First-principles data

Ag2SbSe2S (space group Cmc21), 121Sb Mössbauer spectrum by r2SCAN+rVV10 -> isomer shift against InSb (Sb) -4.23 mm/s, quadrupole coupling (Sb) 7.60 mm/s, field gradient Vzz (Sb) -17.3 ×10²¹ V/m², field gradient's asymmetry (Sb) 0.15
In14SnSb (space group Amm2), 121Sb Mössbauer spectrum by r²SCAN -> isomer shift against InSb (Sb) -1.86 mm/s, quadrupole coupling (Sb) 3.18 mm/s, field gradient Vzz (Sb) -7.26 ×10²¹ V/m², field gradient's asymmetry (Sb) 0.68
Nb2Ru5B2Sb (space group P4/mbm), 121Sb Mössbauer effect by r²SCAN -> isomer shift against InSb (Sb) 3.81 mm/s, quadrupole coupling (Sb) -6.47 mm/s, field gradient Vzz (Sb) 14.7 ×10²¹ V/m², field gradient's asymmetry (Sb) 0.00
AgSb2F11 (space group I4/mcm), 121Sb Mössbauer spectrum by r²SCAN -> isomer shift against InSb (Sb) 9.55 mm/s, quadrupole coupling (Sb) -4.79 mm/s, field gradient Vzz (Sb) 10.9 ×10²¹ V/m², field gradient's asymmetry (Sb) 0.03